IrZn8 (I4/mmm, #139) was studied in HISS, where its density of states within about 0.2 eV of the Fermi level equals 0.227 states/eV per atom. MgInGa4 (Immm, #71) was studied in r2SCAN meta-GGA, where its mean Bader basin volume (Mg) equals 7.0 Å³, its mean Bader basin volume (In) equals 24.6 Å³ and its mean Bader basin volume (Ga) equals 22.5 Å³. Ba2Fe3CdAs4 (P4/nmm, #129) was studied in GGA-PBEsol, where its energy of formation equals -0.6 eV per atom. Within r2SCAN+rVV10 shifted to the HSE06 gap, C5H12GaN (P21/c, #14) is found to have a refractive index at long wavelengths of 1.63, an electronic permittivity of 2.67, a refractive index at 589 nm of 1.65, a birefringence at long wavelengths of 0.016, a birefringence at 589 nm of 0.018 and a Abbe number of 50. Within r2SCAN+rVV10, Fm-3m Na2O(111) on R-3m RbHoO2(10-11), fit 3 is found to have a work of separation of 0.433 J/m², a shortest distance across of 2.32 Å and an interface dipole of 1.42 eV. Mn2TiS6 (P-3m1) was studied in r2SCAN+rVV10, where its energy above hull equals 1 meV/atom, its cohesive energy equals 4.40 eV/atom and its density equals 3.47 g/cm³. In7Re(BO3)8 (P-1, #2) was studied in r2SCAN meta-GGA (remark: the magnetic order is undecided), where its largest atomic moment equals 1.08 μB, its magnetisation equals 0.06 T and its lead of parallel spins over the best other order equals 0.0 meV per magnetic atom. LaZn11Ga (C2/m, #12) was studied in r2SCAN meta-GGA, where its elastic constant (C44) equals 75.5 GPa, its elastic constant (C55) equals 57.1 GPa, its elastic constant (C66) equals 58.9 GPa, its elastic constant (C15) equals 0.1 GPa, its elastic constant (C25) equals 2.5 GPa and its elastic constant (C35) equals -3.6 GPa. C12H11BrO4S (P-1, #2) was studied in r2SCAN meta-GGA, where its r2SCAN gap without the coupling equals 3.41 eV. Within r2SCAN+rVV10, C6H8CuN6O8 (P21/c) is found to have an effective density of valence states at 300 K of 1.1e+21 per cm³, a distance to the next valence band of its spin of 0.00 eV and a distance to the valence top of the other spin of 0.03 eV. Within r2SCAN+rVV10, amorphous Te0.75Se0.15Sb0.1 (remark: a learned potential made the glass; its conductivities tend to be high) is found to have a Cahill-Pohl minimum thermal conductivity at 300 K of 0.23 W/(m K), a Cahill-Pohl minimum thermal conductivity at high temperature of 0.24 W/(m K), a longitudinal speed of sound of 2.19 km/s and a transverse speed of sound of 1.17 km/s. ZnIn2Sn (P4/mmm, #123) was studied in r2SCAN meta-GGA, where its reflectance (450 nm) equals 91 %, its reflectance (550 nm) equals 91 %, its reflectance (633 nm) equals 90 % and its reflectance (650 nm) equals 91 %. K2O6IBr (R3m, #160) was studied in SevenNet-0 (machine-learned potential) (remark: doubtful: the cell and its end members may not have kept one structure), where its energy of mixing from KO3Br and KO3I in the R3m structure equals 4.041 meV/atom. Y3RhAg2 (P-3m1, #164) was studied in r2SCAN meta-GGA, where its absorption of a small sphere in water (400 to 700 nm) equals 27 μm²/μm³ and its absorption of a small sphere in water (700 to 1350 nm) equals 8.0 μm²/μm³. Within revTPSS, Na3TeF (Pm-3m, #221) ((001) biaxial strain, ε = +0.5%) is found to have an energy relative to the unstrained cell of -0.182 meV/atom and a mean in-plane stress, positive in tension of 0.341 GPa. CoMnSc2O6 (P21/c, #14) was studied in r2SCAN+U, where its quadrupole coupling size (Mn) equals 17.6 MHz, its highest NQR line (Mn) equals 5.21 MHz, its field gradient Vzz (Sc) equals -4.62 ×10²¹ V/m², its field gradient's asymmetry (Sc) equals 0.99, its quadrupole coupling size (Sc) equals 24.6 MHz and its highest NQR line (Sc) equals 4.71 MHz. Within r2SCAN meta-GGA, PbSnSe2 (P4/mmm, #123) ((001) biaxial strain, ε = -1.6%) is found to have a volume of 28 Å³ per atom. Within r2SCAN meta-GGA, ZnMn5S8 (F-43m, #216) is found to have a log moment slope with log volume of 0.53 and a hydrostatic bulk modulus of 75.6 GPa. Within r2SCAN meta-GGA, recoil-free γ-ray resonance absorption by antimony-121 in Sc2Rh5B2Sb (P4/mbm, #127) is found to have an isomer shift against InSb (Sb) of 2.48 mm/s, a quadrupole coupling (Sb) of -3.67 mm/s, a field gradient Vzz (Sb) of 8.38 ×10²¹ V/m² and a field gradient's asymmetry (Sb) of 0.00. Within r2SCAN+rVV10, Cmcm TiSi2(001) on Cmcm TlI(111) (remark: this method failed a lab check: work of separation) is found to have a work of separation of 0.63 J/m². Y2Rh2Sb (Immm, #71) was studied in r2SCAN meta-GGA, where its bulk modulus equals 118 GPa. TlSn(SO4)2 (R-3, #148) was studied in r2SCAN meta-GGA, where its mean electron mass equals 13.00 electron masses. Within r2SCAN meta-GGA, Pt2Zn (C2/m) is found to have a field gradient Vzz (Zn) of 1.56 ×10²¹ V/m², a field gradient's asymmetry (Zn) of 0.77, a quadrupole coupling size (Zn) of 4.61 MHz and a highest NQR line (Zn) of 1.27 MHz. The nitrogen-hafnium pair (N_O–Hf_Si) in α-quartz SiO2 was studied in r2SCAN meta-GGA, where its lowest energy found relative to the nearest pair (charge -1, 3.53 Å apart) equals -0.68 eV and its lowest energy found relative to the nearest pair (charge -1, 3.62 Å apart) equals -0.83 eV.